Simulation summary

1. Au1 Cu2 Ga1 S4 (P1, #1): PBEsol volume of the unit cell 299.0 Å³, number of formula units Z 2
2. ordered GeS$_{0.5}$Se$_{1.5}$ (P$\bar{3}$m1, #164): r²SCAN+rVV10 volume of the unit cell (12 atoms) 266.9 Å³, volume per atom 22.24 Å³
3. Ag3 Cu1 (I4/mmm, #139): LDA volume of the unit cell (8 atoms) 118.9 Å³
4. P1 Sb3 Sc4 (Cmmm, #65): PET-OMAD-S (machine-learned potential) volume of the unit cell 364.2 Å³, number of formula units Z 2
5. Au1 Cd1 (R$\bar{3}$m, #166): PET-MAD-S 1.6 (machine-learned potential) (remark: doubtful: it relaxed to a cell whose proportions differ from the given one's by over 8%) volume of the unit cell (hexagonal axes, 6 atoms) 116.6 Å³
6. Cd3 Te4 Zn1 (P$\bar{4}$3m, #215): PBE volume of the unit cell 273.0 Å³, number of formula units Z 1
7. B12 Dy1 Ni1 (F$\bar{4}$3m, #216): r2SCAN volume of the unit cell 444.1 Å³, number of atoms in the cell 56
8. Nd2 O6 V1 Zr1 (P2$_1$/c, #14): r2SCAN volume of the unit cell (20 atoms) 261.0 Å³